DFT results

formula  space group  theory  result
LiMnO4·3H2O  P63mc  r2SCAN+rVV10  volume of the unit cell 261.9 Å³; number of atoms in the cell 30; volume per atom 8.730 Å³
Co7Fe9  Pm-3m  r2SCAN  conventional cell volume 183.0 Å³; number of formula units Z 1; volume per atom 11.44 Å³
Rb2BaCa2ThO6  C2/m  HSEsol  unit-cell volume 413.3 Å³; number of formula units Z 2
Na6O4  C2/m  r2SCAN+rVV10  unit cell volume 279.8 Å³; number of atoms in the cell 20
Al2GeTe  Pmc21  r2SCAN+rVV10  unit cell volume 211.9 Å³; number of formula units Z 2
BiS4Tl2Y  P2/m  PET-OMAD-S (machine-learned potential)  unit-cell volume 205.0 Å³; number of atoms in the cell 8; volume per atom 25.63 Å³
SSe3Sn4  Pm  LDA  cell volume V 197.3 Å³; number of formula units Z 1
BaCa2Mg  Fm-3m  rev-vdW-DF2  unit cell volume (16 atoms) 618.2 Å³
D022 Al3Ti  -  PBE  volume of the unit cell 127.5 Å³; number of formula units Z 2
Ba2S4Si  Pnma  r2SCAN  volume of the unit cell (Z = 4) 742.8 Å³
LiLuS2  P-3m1  SevenNet-0 (machine-learned potential)  cell volume V (Z = 1) 79.80 Å³
In4N6SnZn  Cm  PBE  unit cell volume 369.0 Å³; number of atoms in the cell 24
Al4Si  I4/m  PBEsol  unit cell volume 156.6 Å³; number of formula units Z 2; volume per atom 15.66 Å³
Mg2O4SnZn  C2/m  r2SCAN  cell volume 184.9 Å³; number of atoms in the cell 16
FeCoNi3  I4mm  PBEsol  cell volume V (10 atoms) 105.4 Å³
ClH2Lu  R-3m  r2SCAN+D3(BJ)  unit-cell volume (hexagonal axes, Z = 6) 318.8 Å³; volume per atom 13.29 Å³